DFT results

compound  symmetry  functional  resistivity–mean free path product in the basal plane [10⁻¹⁶ Ω m²]  ρ_0λ along c [10⁻¹⁶ Ω m²]  Poisson's ratio (Hill)  isotropic aggregate V_P [km/s]  aggregate shear-wave velocity V_S [km/s]  Θ_D (elastic) [K]
WMoC  I-4m2  PBEsol  11.38  12.22  0.249  6.566  3.797  546.2
MoNbGe₄  #123  PBEsol  16.33  54.71  0.187  6.315  3.918  517.2